[r²SCAN+U] Bi2Ga2Cr2O9 [#55]: average Bader charge of Bi = 1.93 e, average Bader charge of Ga = 1.97 e, average Bader charge of Cr = 1.88 e, average Bader charge of O = -1.28 e
[r²SCAN] Mg2CrRh9 [#123]: logarithmic volume derivative of the magnetic moment = 1.37, bulk modulus (K) = 208 GPa
[r²SCAN] TiTaFe4 [#216]: heat of formation = -0.14 eV atom⁻¹
[GGA-PBEsol] CsK3Mg2Pb2 [#6], Na(Mg) defect, 1 out of 8: density of states N(E) averaged over approximately E_F ± 0.4 eV = 0.545 states/eV per atom
[r²SCAN] NbNiSn [#194], Sb(Sn) defect, 1 out of 12: a-axis length = 4.405 Å, unit-cell edge length c = 5.818 Å, average distance from the dopant site to its 3 nearest neighbors = 2.544 Å, lattice volume change on a per-atom basis = -0.019 %
[r²SCAN] ZnSe, migration of the Na interstitial, 1+ charge state: ΔE_m for 3D migration = 0.94 eV
[GGA-PBEsol] Mo5CuAl2 [#115]: density of states N(E) averaged over approximately E_F ± 0.2 eV = 0.639 states/eV per atom, G_VRH = 80.68 GPa, polycrystalline Young's modulus (Hill) = 214.9 GPa, elastic stiffness coefficient c11 = 405.7 GPa, elastic stiffness coefficient c12 = 138.2 GPa, elastic stiffness coefficient c13 = 108.8 GPa
[r²SCAN+rVV10] C40 VSi2 [P6222]: density of states N(E) averaged over approximately E_F ± 0.4 eV = 0.441 states/eV per atom
[r²SCAN] Rb2LiCuH4 [#70]: energy above hull (E_hull) = 0.0 meV per atom, cohesive energy = 2.32 eV atom⁻¹, density = 2.89 g/cm³
[r²SCAN+rVV10] SrCaCuO2Br2 [#107]: valence-band separation E_v1 − E_v2 within the VBM spin channel = 0.64 eV
[r²SCAN + spin-orbit coupling] TlBiTeSe [R3m]: valence-band spin splitting = 80 meV, valence-band spin-splitting constant = 1.8 eV Å, conduction-band spin splitting = 86 meV, conduction-band spin-splitting coefficient α = 2.1 eV Å
[r²SCAN] Hf3TaC2As2 [P3m1]: absorptive part ε_2 of the interband dielectric function averaged from 800 to 2500 nm = 24
[r²SCAN] brianite (Na2CaMg(PO4)2), Na(i) defect: binding energy E_b of one inserted Na atom = -3.39 eV, voltage for inserting one sodium atom = -3.39 V, volume change on inserting one Na atom = 41.1 Å^3
[r²SCAN] CsRu2Si2 [#139], (001)-oriented surface: surface formation energy = 0.31 J/m²
[WC] rock-salt InTe: density of states N(E) averaged over approximately E_F ± 0.2 eV = 0.487 states/eV per atom, average Fermi velocity = 9.631 10⁵ m/s
[r²SCAN with HSE06's shift] amorphous GeO2-doped SiO2 (22 mol% GeO2) (remark: a learned potential made the glass): calculated E_Tauc = 6.157 eV, refractive index at 633 nm = 1.505
[r²SCAN+rVV10] PdPtCl6 [C2/m]: electron effective mass along the c axis = 0.74 m_0, electron mass parallel to the b-axis = 3.8 m_0
[PET-MAD-S 1.6+D3(BJ) (machine-learned potential)] La4Se3OAt4 [Cm]: mean atomic volume = 36.7 Å³ per atom
[HSE] hexagonal La2O3 [P-3m1], C on La's site (remark: C_La(-3) can rearrange into a lower defect; C_La can rearrange into a lower defect; the host may rearrange around C_La(-4); the host may rearrange around C_La(-3)): (-3/-4) defect level above the top of the valence band = 4.30 eV, (-3/-4) defect level below the bottom of the conduction band = 1.01 eV
[GGA-PBEsol] LiCuGa2Se4 [#121]: harmonic average of the effective mass of holes over crystal directions = 0.303 m_0, G_VRH = 23.70 GPa, polycrystalline Young's modulus (Hill) = 62.08 GPa, elastic stiffness coefficient c11 = 74.31 GPa, elastic stiffness coefficient c12 = 46.18 GPa
[HSE] CuAl0.625In0.375Se2 [#122], random solid solution: calculated band gap E_g = 1.57 eV
[HSE] In2PbBr2I2 [#12]: calculated band gap E_g = 2.26 eV
[r²SCAN] Li2Rh3B2 [#55]: heat of formation = -0.53 eV atom⁻¹
[GGA-PBEsol] BiSbTe2Se2 [#8], under 0.5 GPa (remark: doubtful: the cell's symmetry or starting geometry may have kept it from a lower structure): mean atomic volume = 31.2 Å³ per atom